Cd3Pt(OH)6F2 (C2/m, no. 12) by a fit to the RPA's screening (on r2SCAN's bands) -> inverse screening length μ 1.32 Å⁻¹
Cu2ZnGaAlSe5 (P1, no. 1) by a fit to the RPA's screening (on r2SCAN's bands) -> inverse screening length μ 1.22 Å⁻¹
K5V10O27F (Pm, no. 6) by a fit to the RPA's screening (on r2SCAN's bands) -> inverse screening length μ 1.25 Å⁻¹
Mg3ZnS4 (Pmn21, no. 31) by a fit to the RPA's screening (on r2SCAN's bands) -> inverse screening length μ 1.21 Å⁻¹